We ran r2SCAN+U on Ni2MnRhO6 (space group R3) and found that its formation energy is -1.30 eV/atom.
We ran r2SCAN+rVV10 shifted to the HSE06 gap on rubidium thallium zirconium sulfide (RbTlZrS3) (space group No. 11) and found that its refractive index at long wavelengths is 2.54, its electronic permittivity is 6.48, its refractive index at 589 nm is 2.86, its birefringence at long wavelengths is 0.215, its birefringence at 589 nm is 0.307 and its onset of direct absorption at 1 per μm is 2.13 eV.
When intermetallic Zr2Pt3Al5 (space group No. 36) is calculated with r²SCAN, the formation energy is -1.04 eV/atom.
When intermetallic MgPd3 (space group No. 59) is calculated with r²SCAN, the formation energy is -0.47 eV/atom.
We ran r2SCAN+rVV10 on lanthanum yttrium sulfide (LaYS3) (space group No. 62) and found that its highest phonon frequency is 367 cm-1, its highest longitudinal phonon frequency at gamma is 367 cm-1, its mean phonon frequency is 181 cm-1, its Debye temperature of the mean phonon frequency is 347 K, its widest phonon gap is 18 cm-1 and its zero point energy is 33.7 meV/atom.
When intermetallic V9Mo2 (space group No. 12) is calculated with r²SCAN, the magnetisation is 0.072 T and the spin polarisation at Fermi level is -5 %.
When double perovskite La2MgIrO6 is calculated with PBEsol, the volume is 12.2 Å³/atom.
When barium manganese cadmium arsenide (Ba3Mn4Cd2As4) (space group No. 139) is calculated with r²SCAN, the shear modulus is 16 GPa and the Young's modulus is 43 GPa.
When Ba vacancy in Ba6Te3SeS2 (space group C2/m) (site 8j at 0.25 0.33 0.73, in the growth that favours it most) is calculated with r2SCAN+rVV10 with HSE06 band edges, the formation energy with Fermi level in mid gap is 1.33 eV.
We ran HSE06 on aluminum tantalum oxide (AlTaO4) (space group No. 13) and found that its calculated band gap is 5.29 eV.
When magnesium nickel phosphide (MgNi2P) (space group No. 63) is calculated with r²SCAN, the nearest neighbours (Ni–P) is 2.21 Å and the nearest neighbours (Mg–P) is 2.59 Å.
We ran r2SCAN+U on RaSr2Mn2Si4O14 (space group C2) and found that its sizes of spin moments (with spin-orbit coupling, Mn) is 3.32 μB and its net spin moment (with spin-orbit coupling) is 8.00 μB per formula unit.
When GaBN2 (space group No. 187) is calculated with r2SCAN+rVV10, the calculated band gap is 1.62 eV.
We ran MS1 on Cs2GeCl5Br (space group No. 107) (remark: doubtful) and found that its hole mass (harmonic mean over directions) is 1.903 m_e.
We ran r²SCAN on Cr2VO6 (space group P42/mnm) and found that its largest atomic moment is 2.01 μB, its magnetisation is 0.68 T, its size of the spin polarisation at Fermi level is 100 % and its lead of parallel spins over the best other order is 51 meV per magnetic atom.
We ran r2SCAN+rVV10 on C7H7LiO4 (space group No. 14) and found that its hole density of states mass is 10 m_e, its effective density of valence states at 300 K is 8.4e+20 per cm³ and its distance to the next valence band is 0.00 eV.
When an iron dopant on a bismuth site in Bi2TeS2 (space group No. 160) (lattice site 3a (0 0 0), growth environment most favourable for its incorporation) is calculated with r2SCAN+rVV10 with HSE06 band edges, the formation energy with Fermi level at valence band top (charge +3) is 0.42 eV, the formation energy with Fermi level at valence band top (charge +2) is 0.62 eV, the formation energy with Fermi level at valence band top (charge +1) is 0.85 eV, the formation energy with Fermi level at valence band top (charge 0) is 1.11 eV and the formation energy with Fermi level at valence band top (charge -1) is 1.99 eV.
When Ti2Ni2Ir2ZnAl (space group No. 115) is calculated with r²SCAN, the shear modulus is 73.0 GPa, the Young's modulus is 196 GPa, the Poisson ratio is 0.34, the density is 10.7 g/cm³, the hydrostatic bulk modulus is 210 GPa and the universal anisotropy index is 2.5.
When the interface between PdTe2 and β-Ga2O3(100) is calculated with r²SCAN, the interface energy is 0.99 J/m².
We ran r2SCAN with HSE06 band edges on a silicon dopant on an aluminum site in barium aluminum niobium oxide (Ba2AlNbO6) (space group No. 225) (remark: further charges may be stable) and found that its zero phonon line (hole capture at charge 0) is 3.87 eV, its relaxation energy (hole capture at charge 0) is 0.84 eV, its mean phonon energy (hole capture at charge 0) is 79 meV, its lower bound on the Huang Rhys factor (hole capture at charge 0) is 10.6, its classical barrier to nonradiative capture (hole capture at charge 0) is 2.75 eV and its emission peak if radiative (hole capture at charge 0) is 3.03 eV.
We ran r2SCAN+rVV10 on P63/mmc NiSb(10-11) on F-43m ZnSe(100) (remark: this method failed a lab check: work of separation) and found that its work of separation is 1.02 J/m².
When manganese platinum oxide (Mn2PtO6) (space group No. 18) is calculated with r2SCAN+U, the largest atomic moment is 2.56 μB, the magnetisation is 0.00 T and the lead of parallel spins over the best other order is -11 meV per magnetic atom.
We ran r²SCAN on intermetallic Ti4Cr2In5 (space group No. 10) and found that its nearest neighbours (Ti–Cr) is 2.61 Å, its nearest neighbours (Cr–In) is 2.78 Å and its nearest neighbours (Ti–In) is 2.97 Å.
We ran r2SCAN+D3(BJ) on hafnium tin selenide (HfSn4Se10) (space group No. 164) (uniaxial strain ε = -4.5% along [1-100]) and found that its volume is 25.5 Å³/atom.
When silver copper neptunium oxide (AgCuNp2O8) (space group No. 2) is calculated with r²SCAN, the electron mass (at 14° from [1−10]) is 3.3 m_e and the electron mass (at 16° from [110]) is 9.7 m_e.
When potassium cerium thorium sulfide (K3Ce2ThS6) (space group No. 12) is calculated with r2SCAN+rVV10, the states at Fermi level with spin-orbit coupling is 0.55 per eV per atom.
When N on Ga's site in GaAl3N4 (space group P-43m) is calculated with DD-RSH-CAM, the transition level above valence band (+2/+1) is 1.83 eV, the transition level below conduction band (+2/+1) is 3.66 eV, the transition level above valence band (+1/0) is 2.75 eV, the transition level below conduction band (+1/0) is 2.74 eV, the transition level above valence band (0/-1) is 3.41 eV and the transition level below conduction band (0/-1) is 2.08 eV.
When strontium lanthanum selenide (SrLa2Se4) (space group No. 122) (at a temperature of 300 K) is calculated with r2SCAN+rVV10, the lattice thermal conductivity within one 100 nm grain (a) is 1.4 W/(m K), the lattice thermal conductivity within one 100 nm grain (b) is 1.4 W/(m K) and the lattice thermal conductivity within one 100 nm grain (c) is 1.5 W/(m K).
We ran r²SCAN on intermetallic Sc8CoAg2 (space group No. 8) and found that its magnetisation is 0.046 T and its spin polarisation at Fermi level is 2 %.
When the (11-20) surface of Cd2Zn3STe4 (space group R3m) (8.6 Å film) is calculated with HISS, the surface electron affinity is 3.40 eV.
We ran r²SCAN on RbAlSiO4 (space group P63) and found that its hole mass (in the ab plane) is 8.7 m_e and its hole mass (along c) is 1.6 m_e.
We ran r²SCAN on Mg2Ir3Sn (space group Cmmm) and found that its calculated band gap is 0.00 eV.